Calculated properties

When CrB-type yttrium monosilicide (T = 600 K) is calculated with r²SCAN, the median phonon mean free path for heat conduction is 45 nm, the median heat-carrier speed is 3.5 km s⁻¹ and the median lifetime of the phonons responsible for heat conduction is 12 ps.
We ran r²SCAN on Li3SrMnN3 (R-3, rhombohedral) (T = 300 K) and found that its median phonon mean free path for heat conduction is 53 nm, its median heat-carrier speed is 3.8 km s⁻¹ and its median lifetime of the phonons responsible for heat conduction is 12 ps.
When ZnAlPSe (R3m, rhombohedral) (T = 600 K) is calculated with r²SCAN, the median phonon mean free path for heat conduction is 55 nm, the median heat-carrier speed is 2.9 km s⁻¹ and the median lifetime of the phonons responsible for heat conduction is 21 ps.
We ran r²SCAN on tetragonal chalcocite (dicopper sulfide) (T = 300 K) and found that its median phonon mean free path for heat conduction is 12 nm, its median heat-carrier speed is 2.0 km s⁻¹ and its median lifetime of the phonons responsible for heat conduction is 6.7 ps.
We ran r2SCAN+U on Sr3ZnNiO6 (R-3c) (at 600 K) and found that its median phonon mean free path for heat conduction is 12 nm, its median heat-carrier speed is 3.2 km s⁻¹ and its median lifetime of the phonons responsible for heat conduction is 3.4 ps.
When ScCrTeO6 (P-31c, trigonal) (T = 300 K) is calculated with r2SCAN+U, the median phonon mean free path for heat conduction is 61 nm, the median heat-carrier speed is 3.7 km s⁻¹ and the median lifetime of the phonons responsible for heat conduction is 13 ps.
We ran r2SCAN+U on Mg3NiO4 (Cmmm, orthorhombic) (T = 600 K) and found that its median phonon mean free path for heat conduction is 38 nm, its median heat-carrier speed is 5.1 km s⁻¹ and its median lifetime of the phonons responsible for heat conduction is 6.2 ps.
We ran r²SCAN on Nb3O7F (Cm, monoclinic) (T = 600 K) and found that its median phonon mean free path for heat conduction is 3.6 nm, its median heat-carrier speed is 3.4 km s⁻¹ and its median lifetime of the phonons responsible for heat conduction is 1.0 ps.
When Mn3CrO8 (P63mc, hexagonal) (T = 300 K) is calculated with r2SCAN+U, the median phonon mean free path for heat conduction is 89 nm, the median heat-carrier speed is 4.0 km s⁻¹ and the median lifetime of the phonons responsible for heat conduction is 21 ps.
We ran r2SCAN+U on MgCrF6 (R-3) (at 600 K) and found that its median phonon mean free path for heat conduction is 7.1 nm, its median heat-carrier speed is 3.0 km s⁻¹ and its median lifetime of the phonons responsible for heat conduction is 2.1 ps.
We ran r²SCAN on ThPtSn (F-43m, cubic) (T = 300 K) and found that its median phonon mean free path for heat conduction is 17 nm, its median heat-carrier speed is 1.7 km s⁻¹ and its median lifetime of the phonons responsible for heat conduction is 10 ps.
When Y3In5O12 (Ia-3d, cubic) (T = 300 K) is calculated with r²SCAN, the median phonon mean free path for heat conduction is 30 nm, the median heat-carrier speed is 2.7 km s⁻¹ and the median lifetime of the phonons responsible for heat conduction is 9.5 ps.